Calculated properties

| compound | symmetry | theory | remark | result |
|---|---|---|---|---|
| Cu2Sn3 | P-3m1 | r²SCAN-L | - | volume of the unit cell (5 atoms) 108.0 Å³; volume per atom 21.60 Å³ |
| MgAgZn2 | I4/mmm | HSE06 hybrid DFT | - | unit-cell volume (8 atoms) 133.1 Å³; volume per atom 16.64 Å³ |
| W3CP2 | R32 | DFT (PBEsol) | - | unit cell volume (hexagonal axes) 233.4 Å³; number of formula units Z 3 |
| zinc-blende InSb | F-43m | DFT (PBEsol) | - | unit-cell volume 277.1 Å³; number of formula units Z 4 |
| 1T-PtSe2 | P-3m1 | DFT-LDA | - | conventional cell volume 57.49 Å³; number of atoms in the cell 3; volume per atom 19.16 Å³ |
| Mg8AuAl2 | Immm | BEEF-vdW | - | unit-cell volume (Z = 2) 462.0 Å³ |
| Hf4GaAlC2 | P-6m2 | DFT (PBEsol) | - | unit cell volume 128.8 Å³; number of formula units Z 1 |
| LuRu3Si2 | P6/mmm | DFT (PBEsol) | - | unit cell volume (Z = 1) 92.84 Å³; volume per atom 15.47 Å³ |
| AuCu5 | Pmmn | r2SCAN meta-GGA | - | cell volume 150.9 Å³; number of formula units Z 2; volume per atom 12.57 Å³ |
| MoAl2B2 | Imm2 | PET-MAD-S 1.6 (machine-learned potential) | - | unit cell volume 123.3 Å³; number of formula units Z 2; volume per atom 12.33 Å³ |
| Cs4Sn3PbSb4 | P3m1 | HSE06 hybrid DFT | - | unit cell volume 504.2 Å³; number of formula units Z 1 |
| WBC | Pnma | r2SCAN meta-GGA | - | cell volume V (12 atoms) 112.6 Å³ |
| Sc3Ru2In3 | P-62m | HSE06 hybrid DFT | - | unit-cell volume (8 atoms) 157.5 Å³; volume per atom 19.68 Å³ |
| InAgAu2Sn2 | Immm | DFT (PBE) | - | cell volume V 269.0 Å³; number of atoms in the cell 12 |
| Ga4PN2Sb | Pm | HSE06 hybrid DFT | - | volume of the unit cell 133.1 Å³; number of formula units Z 1 |
| Ti4SiC5 | R3m | GFN1-xTB (tight binding) | doubtful: it relaxed to a cell whose proportions differ from the given one's by over 8% | conventional cell volume (hexagonal axes, 30 atoms) 331.2 Å³; volume per atom 11.04 Å³ |
| NaBaCdAs | P4/nmm | PET-OMat-S (machine-learned potential) | - | conventional cell volume 249.4 Å³; number of atoms in the cell 8 |
| RbNbO3 | P4mm | r²SCAN+rVV10 | - | conventional cell volume 67.80 Å³; number of atoms in the cell 5; volume per atom 13.56 Å³ |
| CaLa2As2Te | P3m1 | r²SCAN+rVV10 | - | unit cell volume 182.2 Å³; number of formula units Z 1; volume per atom 30.36 Å³ |
| KAg2FeV2O8 | P-3 | r2SCAN meta-GGA | - | unit cell volume (14 atoms) 188.2 Å³; volume per atom 13.44 Å³ |
| Pb5SeTe4 | C2/m | r2SCAN meta-GGA | - | unit-cell volume 674.6 Å³; number of formula units Z 2 |
| Pd4Au5 | I4/mmm | EAM (force field) | - | volume of the conventional unit cell 287.3 Å³; number of formula units Z 2 |
| PdO2 | Pbcn | DFT (PBE) | - | unit cell volume 129.6 Å³; number of atoms in the cell 12; volume per atom 10.80 Å³ |
| ordered GaAs0.6Sb0.4 | I-4m2 | SevenNet-l3i5 (machine-learned potential) | - | volume of the conventional unit cell (20 atoms) 520.2 Å³ |
| MgHg2Zn2Te5 | Imm2 | r2SCAN meta-GGA | - | volume of the unit cell 645.8 Å³; number of formula units Z 2 |
| SrPt3Si2 | P63/mmc | SevenNet-0 (machine-learned potential) | - | unit cell volume (Z = 2) 226.9 Å³; volume per atom 18.90 Å³ |
| Ba3AsBr3 | Pm-3m | r2SCAN meta-GGA | - | conventional cell volume 290.1 Å³; number of atoms in the cell 7 |
| Rb5Au3S4 | C2 | r²SCAN+rVV10 | - | unit cell volume (Z = 2) 837.8 Å³ |
| MoMg6 | Fm-3m | revTPSS | - | volume of the conventional unit cell (28 atoms) 613.0 Å³; volume per atom 21.89 Å³ |
| CdHgZnSe3 | P3m1 | Stillinger-Weber (force field) | - | cell volume (Z = 1) 156.2 Å³ |
| SiGe | Amm2 | PET-MAD-S 1.6 (machine-learned potential) | - | unit-cell volume (16 atoms) 342.2 Å³; volume per atom 21.39 Å³ |
| LaCoGe2 | Cmcm | r2SCAN meta-GGA | - | volume of the conventional unit cell (16 atoms) 310.4 Å³; volume per atom 19.40 Å³ |